Simulation summary

rhombohedral bismuth (10-11) (space group R-3m), Bi-terminated, with Bi beneath / r2SCAN+rVV10 / outward displacement of the outermost Bi atoms relative to the slab centre: 0.09 Å
NiCo₅S₈ (100) (space group F-43m), terminated by half a plane of Ni, with 2 S beneath / r²SCAN / outward displacement of the outermost Ni atoms relative to the slab centre: -1.90 Å
Ba2CuWO6 (space group I4/mmm), (001) surface, ending in half a plane of Ba over O / r²SCAN / outward displacement of the outermost Ba atoms relative to the slab centre: -0.39 Å
Sc₃Zr₂Co₂ (20-1) (space group C2/m), Zr-terminated, with Sc beneath / r²SCAN / outward displacement of the outermost Zr atoms relative to the slab centre: -0.34 Å
Pt₂GaSn (011) (space group P2₁/m), Sn-terminated, with Pt beneath / r²SCAN / outward displacement of the outermost Sn atoms relative to the slab centre: 0.02 Å
Ba(ClO₄)₂·3H₂O (11-22) (space group P6₃/m), O-terminated, with half a plane of H and 2 O beneath / r²SCAN / outward displacement of the outermost O atoms relative to the slab centre: 0.15 Å
Nb (space group Im-3m), (110) surface, ending in Nb over Nb / r²SCAN / outward displacement of the outermost Nb atoms relative to the slab centre: -0.10 Å
La₅Pd₂O₁₂ (11-2) (space group C2/m), O-terminated, with PdO₄, O and 5 La beneath / r²SCAN / outward displacement of the outermost O atoms relative to the slab centre: -0.09 Å